MoO(SO4) in P-1 was studied in r2SCAN+U, where its electron density of states mass equals 6.8 m_e, its effective density of conduction states at 300 K equals 4.5e+20 per cm³, its distance to the next conduction band of its spin equals 0.00 eV, its hole mass equals 0.67 m_e, its hole density of states mass equals 4.8 m_e and its effective density of valence states at 300 K equals 2.6e+20 per cm³.